Simulation summary

Calculations on electrons as charge carriers in Y₃SbO₇ (space group Cmcm, No. 63) with r²SCAN + SOC yield a thermopower at 300 K for a doping level of 1e+18 cm⁻³ of -423 uV/K, a thermopower at 300 K for a doping level of 1e+19 cm⁻³ of -231 uV/K, a thermopower at 300 K for a doping level of 1e+20 cm⁻³ of -79 uV/K and a thermopower at 300 K for a doping level of 1e+21 cm⁻³ of -21 uV/K.
Calculations on interstitial H in Ba3P6O6N8 (space group P-3) with DFT-HSE06 yield an E(+/−) - E_VBM of 2.80 eV and an E_CBM - E(+/−) of 3.22 eV.
With DFT-r2SCAN, we obtain for Sr₂Pt₃Ge (space group R3̄m, No. 166) a ħω_p of 5.27 eV, a vF,rms of 6.48 ×10⁵ m/s, a ρ0 × λ of 12.4 ×10⁻¹⁶ Ω m², an ωp,min of 4.29 eV, a ħω_p (max) of 6.83 eV and a figure of merit ρλ along the optimal transport axis of 8.08 ×10⁻¹⁶ Ω m².
Calculations on PS (space group C2/m) with N12 yield a theoretical min. direct gap of 1.032 eV.
With DFT-r2SCAN, we obtain for La2ZnIn3 (space group Pmm2) a bare conduction-electron plasma energy Ep of 3.44 eV, a minimum unscreened plasma energy over polarizations of 2.88 eV, an energy of the lowest-lying plasmon of 12.26 eV, a −ε′/ε″ (633 nm) of 0.18, a solar-weighted absorptance of an optically thick sample of 45 % and a T_lum (film thickness 10 nm) of 30 %.
Calculations on GaAl4N5 (space group R3m) with PET-OMAD-S+D3(BJ) (machine-learned potential) yield a B0 of 199 GPa.
Calculations on Sc₄FeIn (space group C2/c, No. 15) with DFT-r2SCAN (remark: elastically unstable) yield a theoretical density of 4.35 g/cm3.
Calculations on Ba₂ScBi₂ (space group Ibam, No. 72) with r²SCAN+rVV10 yield a first-neighbor distance r(Sc–Bi) of 2.96 angstrom and a first-neighbor distance r(Ba–Bi) of 3.55 angstrom.